Computed values

We ran r2SCAN+rVV10 on Sr2TbPaS6 (space group P2_1/c, No. 14) (remark: 4f levels left out) and found that its energy above hull is 0.0 meV/atom, its density is 4.85 g/cm³ and its formation energy with spin-orbit coupling is -2.246 eV/atom.
We ran r2SCAN+rVV10 on Y substituting for W in δ-WN (space group P-6m2) (1 in 18) (remark: doubtful: the cells may differ in a second way, such as a distortion that only some of them made, so their differences needn't come from the stated change) and found that its density of states within about 0.4 eV of the Fermi level is 0.400 states/eV per atom.
We ran r2SCAN+U on Gd2Mo4O15 (space group P-1, No. 2) and found that its energy of formation is -2.47 eV per atom.
We ran r2SCAN+rVV10 on K3UTe4 (space group P2/c, No. 13) and found that its largest spin moment within a sphere is 1.71 μB.
We ran r2SCAN on K2Ce(PO4)2 (space group P2_1/c, No. 14) and found that its electrons per atom (filled shells, K 3p) is 6.0, its band centre from the valence band top (filled shells, K 3p) is -10.96 eV, its electrons per atom (filled shells, Ce 5d) is 1.3, its band centre from the valence band top (filled shells, Ce 5d) is -3.30 eV, its electrons per atom (filled shells, Ce 4f) is 0.8 and its band centre from the valence band top (filled shells, Ce 4f) is -1.23 eV.
When Cr2NiIr2 (space group C2/m, No. 12) is calculated with r2SCAN, the log moment slope with log volume is 2.19 and the hydrostatic bulk modulus is 217 GPa.
We ran r2SCAN with the coupling to phonons on Y3AlSi5 (space group I4_1md, No. 109) (spin-orbit: if heavy) and found that its Sommerfeld coefficient γ in r2SCAN, with any correction for spin-orbit coupling is 18.14 mJ/(mol K²).
We ran r2SCAN+rVV10 on Ba2GaTiTe5 (space group Cmc2_1, No. 36) and found that its bulk over shear modulus is 1.85, its longitudinal sound speed is 3.19 km/s, its transverse sound speed is 1.79 km/s, its mean sound speed is 1.99 km/s, its Debye temperature is 184 K and its minimum lattice thermal conductivity is 0.36 W/(m K).
We ran HSE06 with spin–orbit coupling on Ag2CdGeS4 (space group Pmn2_1, No. 31) and found that its undoped conductivity over relaxation time (900 K) is 0.00010 ×10¹⁸ per Ω m s.
When CoB (cobalt monoboride) (space group Cmcm, No. 63) is calculated with LDA, the density of states within about 0.2 eV of the Fermi level is 0.339 states/eV per atom and the mean Fermi velocity is 3.330 10⁵ m/s.
When hydrogen at an interstitial site in Ga2SbSe4 (space group P4/nnc, No. 126) is calculated with DD-RSH-CAM, the transition level above valence band (+1/0) is 1.45 eV, the transition level below conduction band (+1/0) is 1.25 eV, the transition level above valence band (0/-1) is 1.91 eV and the transition level below conduction band (0/-1) is 0.80 eV.
We ran r2SCAN with HSE06 band edges on fluorine replacing selenium in Al2GeSe (space group I-42d, No. 122) (optimal growth conditions for forming the defect) and found that its formation energy with Fermi level at valence band top (charge +1) is 1.28 eV, its formation energy with Fermi level at valence band top (charge 0) is 2.52 eV and its formation energy with Fermi level at valence band top (charge -1) is 3.38 eV.
When Si0.56La0.3Ti0.14O1.85 glass is calculated with r2SCAN+rVV10 (remark: a learned potential made the glass; this method failed its lab check; its conductivities tend to be low), the Allen-Feldman thermal conductivity (100 K) is 0.372 W/(m K), the Allen-Feldman thermal conductivity (150 K) is 0.497 W/(m K), the Allen-Feldman thermal conductivity (200 K) is 0.584 W/(m K), the Allen-Feldman thermal conductivity (250 K) is 0.646 W/(m K), the Allen-Feldman thermal conductivity (400 K) is 0.755 W/(m K) and the Allen-Feldman thermal conductivity (500 K) is 0.795 W/(m K).
When chalcopyrite LiGaTe2 (space group I-42d) is calculated with vdW-DF2, the computed band gap is 1.10 eV. Measurements on it find a band gap of 2.31 eV (chalcopyrite).
When CrAu3 (space group Pm-3m, No. 221) (parallel spins) is calculated with PBEsol, the lattice constant a is 4.042 Å, the density is 16.17 g/cm³ and the mean distance to the nearest neighbour is 2.858 Å.
We ran r2SCAN on TlBiP2S6 (space group P2_1, No. 4) and found that its energy of formation is -0.43 eV per atom.
We ran LDA on Bi2SeO6 (space group Ccce, No. 68) (remark: doubtful) and found that its hole mass (harmonic mean over directions) is 1.351 m_e.
We ran r2SCAN on La2RhPdAu (space group P2_1/m, No. 11) and found that its permittivity at 633 nm (ε1) is 2.9 and its permittivity at 633 nm (ε2) is 17.
When NaBaFe4As4 (space group Cmmm) is calculated with r2SCAN, the field gradient Vzz (Na) is 0.44 ×10²¹ V/m², the field gradient's asymmetry (Na) is 0.01, the quadrupole coupling size (Na) is 1.10 MHz, the highest NQR line (Na) is 0.549 MHz, the field gradient Vzz (Ba) is -5.10 ×10²¹ V/m² and the field gradient's asymmetry (Ba) is 0.17.
We ran PET-OMAD-S (machine-learned potential) on Pd3Se (space group I-4) and found that its bulk modulus is 152 GPa.
We ran r2SCAN on Ca3InSn2 (space group P4/mmm, No. 123) and found that its colour CIELAB (L*) is 83, its colour CIELAB (a*) is 2, its colour CIELAB (b*) is 19 and its colour CIELAB (C*) is 19.
We ran r2SCAN+rVV10 on Rb2SnBrCl5 (space group I4mm, No. 107) and found that its hole mass (in the ab plane) is 2.6 m_e and its hole mass (along c) is 1.0 m_e.
We ran r2SCAN+rVV10 on KUI6 (space group C2/m) and found that its hole density of states mass is 1.5 m_e, its effective density of valence states at 300 K is 4.5e+19 per cm³ and its distance to the next valence band of its spin is 0.10 eV.
When MnNiRhSn (space group F-43m, No. 216) is calculated with r2SCAN, the electrons per atom (filled shells, Mn 3d) is 5.5, the band centre from the Fermi level (filled shells, Mn 3d) is -3.19 eV, the electrons per atom (filled shells, Ni 3d) is 8.9, the band centre from the Fermi level (filled shells, Ni 3d) is -2.25 eV, the electrons per atom (filled shells, Rh 4d) is 8.6 and the band centre from the Fermi level (filled shells, Rh 4d) is -3.02 eV.